Calculations on tetragonal lanthanum copper arsenide (LaCu6As2) [P4/mmm] with DFT (PBEsol) yield a unit-cell volume of 136.0 Å³ and a number of atoms in the cell of 9.
Calculations on orthorhombic intermetallic W5Nb [Cmmm] with r2SCAN meta-GGA yield a unit-cell volume (Z = 2) of 194.9 Å³.
Calculations on orthorhombic lithium indium selenide [Pna2_1] with r²SCAN+rVV10 yield a unit-cell volume of 414.7 Å³ and a number of atoms in the cell of 16.
With OFR2, we obtain for monoclinic intermetallic Mg2PdAuAl [C2/c] a unit-cell volume of 354.2 Å³ and a number of atoms in the cell of 20.
Calculations on orthorhombic potassium cadmium oxide (K4CdO3) [Imm2] with r²SCAN+rVV10 yield a unit-cell volume of 324.0 Å³ and a number of atoms in the cell of 16.
Calculations on monoclinic ZnBaSi3P4 [P2_1/m] with vdW-DF-cx yield a unit-cell volume of 415.4 Å³, a number of formula units Z of 2 and a volume per atom of 23.08 Å³.
Calculations on tetragonal gallium aluminum nitride (GaAl2N3) [I-4m2] with DFT-LDA yield a unit-cell volume (Z = 2) of 125.5 Å³.
Calculations on LiTlCl4 [C2/m] with HSE06+D3(BJ) yield a unit-cell volume (Z = 2) of 276.9 Å³ and a volume per atom of 23.07 Å³.
Calculations on monoclinic scandium copper indium oxide (ScCu3In2O6) [C2/m] with PET-OMat-S (machine-learned potential) yield a unit-cell volume (Z = 2) of 333.1 Å³ and a volume per atom of 13.88 Å³.
With rev-vdW-DF2, we obtain for orthorhombic fluorine [Cmce] a unit-cell volume (8 atoms) of 118.5 Å³ and a volume per atom of 14.81 Å³.
With r²SCAN+U, we obtain for monoclinic nickel iron fluoride (NiFe2F7) [C2] a unit-cell volume of 474.4 Å³ and a number of atoms in the cell of 40.
With r²SCAN+rVV10, we obtain for tetragonal aluminium selenide [I4_1md] a unit-cell volume (20 atoms) of 544.2 Å³ and a volume per atom of 27.21 Å³.
Calculations on MoSi2-type AlAu2 [I4/mmm] with optB88-vdW yield a unit-cell volume (Z = 2) of 101.4 Å³ and a volume per atom of 16.90 Å³.
Calculations on MgGeP2 [I-42d] with MS2 yield a unit-cell volume (Z = 4) of 352.8 Å³.
With DFT (PBEsol), we obtain for monoclinic Sc4La4SeS [C2/m] a unit-cell volume of 526.6 Å³ and a number of formula units Z of 2.
Calculations on orthorhombic intermetallic RhCu5 [Cmmm] with PET-MAD-S 1.6 (machine-learned potential) yield a unit-cell volume of 143.4 Å³ and a number of atoms in the cell of 12.